Simulation summary

## Co0.254Al0.746 in Fm-3m, random alloy
r²SCAN results
remark: The cell didn't keep the structure that is given, since its atoms moved up to 2.0 Å from their sites and it was strained by 9%, so its values are those of a distorted form
mean lengths of the given structures bonds (Co–Co): 3.21 Å
mean lengths of the given structures bonds (Co–Al): 2.77 Å
mean lengths of the given structures bonds (Al–Al): 3.15 Å

## Ge(Se1−xOx)2 (x = 0.0625) in I-42d, #122, random mixed crystal
r2SCAN+rVV10 results
remark: The cell didn't keep the structure that is given, since its atoms moved up to 0.9 Å from their sites, so its values are those of a distorted form
mean lengths of the given structures bonds (Ge–Se): 2.37 Å
mean lengths of the given structures bonds (Ge–O): 1.79 Å